First-principles data

Ba2Ag2In3 (C2/m)
functional: r²SCAN
electrons per atom (filled shells, Ba 5p): 6.0
band centre from the Fermi level (filled shells, Ba 5p): -14.25 eV
electrons per atom (filled shells, Ag 4d): 9.8
band centre from the Fermi level (filled shells, Ag 4d): -5.14 eV
electrons per atom (filled shells, In 5s): 1.4
band centre from the Fermi level (filled shells, In 5s): -5.39 eV

In<sub>5</sub>HfSc<sub>6</sub> (Immm)
functional: r²SCAN
electrons per atom (filled shells, In 5p): 2.5
band centre from the Fermi level (filled shells, In 5p): -2.39 eV

GaCo<sub>4</sub>Fe<sub>3</sub> (P4/mmm)
functional: r²SCAN
electrons per atom (filled shells, Fe 3d): 6.6
band centre from the Fermi level (filled shells, Fe 3d): -3.34 eV
electrons per atom (filled shells, Co 3d): 7.8
band centre from the Fermi level (filled shells, Co 3d): -2.51 eV
electrons per atom (filled shells, Ga 4s): 1.3
band centre from the Fermi level (filled shells, Ga 4s): -7.80 eV

Cs2CuSbBr6 (Fm-3m)
functional: r²SCAN+rVV10
electrons per atom (filled shells, Sb 5p): 2.2
electrons per atom (filled shells, Br 4p): 5.5
band centre from the valence band top (filled shells, Br 4p): -3.30 eV

Ir<sub>2</sub>Ni<sub>3</sub> (R-3m)
functional: r²SCAN
electrons per atom (filled shells, Ni 3d): 8.7
band centre from the Fermi level (filled shells, Ni 3d): -2.22 eV
electrons per atom (filled shells, Ir 5d): 8.0
band centre from the Fermi level (filled shells, Ir 5d): -3.70 eV

V<sub>3</sub>Mn<sub>2</sub>Te<sub>8</sub> (C2/m)
functional: r²SCAN+rVV10
electrons per atom (filled shells, Te 5p): 4.5
band centre from the Fermi level (filled shells, Te 5p): -2.80 eV

Sr2ZnBiN (P4/mmm, #123)
functional: r²SCAN
electrons per atom (filled shells, Zn 3d): 9.9
band centre from the Fermi level (filled shells, Zn 3d): -7.92 eV
electrons per atom (filled shells, Bi 6s): 1.8
band centre from the Fermi level (filled shells, Bi 6s): -10.69 eV
electrons per atom (filled shells, Bi 6p): 4.7
band centre from the Fermi level (filled shells, Bi 6p): -2.06 eV

UN (R-3m)
functional: r²SCAN
electrons per atom (filled shells, U 6d): 2.0
band centre from the Fermi level (filled shells, U 6d): -3.00 eV
electrons per atom (filled shells, U 5f): 2.7
band centre from the Fermi level (filled shells, U 5f): -0.98 eV
electrons per atom (filled shells, N 2p): 3.7
band centre from the Fermi level (filled shells, N 2p): -3.89 eV

MgPd5As2 (C2/m)
functional: r²SCAN
electrons per atom (filled shells, Pd 4d): 9.3
band centre from the Fermi level (filled shells, Pd 4d): -3.06 eV
electrons per atom (filled shells, As 4s): 1.7
band centre from the Fermi level (filled shells, As 4s): -11.67 eV
electrons per atom (filled shells, As 4p): 3.5
band centre from the Fermi level (filled shells, As 4p): -4.60 eV

Rb3Sb2Br9 (P21/c)
functional: r²SCAN+rVV10
electrons per atom (filled shells, Rb 4p): 6.0
band centre from the valence band top (filled shells, Rb 4p): -10.20 eV
electrons per atom (filled shells, Sb 5s): 1.9
band centre from the valence band top (filled shells, Sb 5s): -7.85 eV
electrons per atom (filled shells, Sb 5p): 2.2
electrons per atom (filled shells, Br 4p): 5.5

Bi<sub>4</sub>GeSe<sub>7</sub> (P-3m1)
functional: r²SCAN+rVV10
electrons per atom (filled shells, Bi 6s): 2.0
band centre from the valence band top (filled shells, Bi 6s): -10.53 eV
electrons per atom (filled shells, Bi 6p): 2.4
electrons per atom (filled shells, Ge 4s): 1.9
band centre from the valence band top (filled shells, Ge 4s): -6.77 eV
electrons per atom (filled shells, Ge 4p): 1.9

Tl2ScInBr6 (R-3)
functional: r²SCAN+rVV10
electrons per atom (filled shells, In 5p): 0.9
electrons per atom (filled shells, Br 4p): 5.4
band centre from the valence band top (filled shells, Br 4p): -2.34 eV